DFT results

We ran HSE06+D3 on (NSF<sub>3</sub>)<sub>15</sub>(NSeF<sub>3</sub>) in Cm and found that its volume of the unit cell is 2520 Å³ and its number of atoms in the cell is 160.

When Pt7TeO16 in C2/m is calculated with r2SCAN, the cell volume is 534.7 Å³ and the number of formula units Z is 2.